Calculated properties

Formula & Symmetry & Theory & Remark & Energy of mixing from BaAgSn and CaAgSn in the Imm2 structure [meV/atom] \\
\hline
BaCa3Ag4Sn4 & C2 & MS2 & doubtful: it includes the strain energy of another functional's geometry & 19.01 \\